Calculated properties

We ran HSE03 on UAs (space group Pm-3m) and found that its unit cell volume (Z = 1) is 43.95 Å³ and its volume per atom is 21.97 Å³.
When Ni3Pt5Al8 intermetallic (space group Pm-3m, No. 221) is calculated with GGA-PBE, the unit cell volume is 221.3 Å³, the number of atoms in the cell is 16 and the volume per atom is 13.83 Å³.
We ran HSE on Mg3CdTi4N8 (magnesium cadmium titanium nitride) (space group P1, No. 1) and found that its unit cell volume is 202.8 Å³, its number of atoms in the cell is 16 and its volume per atom is 12.68 Å³.
When GeC3Si16 (space group P1, No. 1) is calculated with GGA-PBE, the unit cell volume (Z = 1) is 340.9 Å³.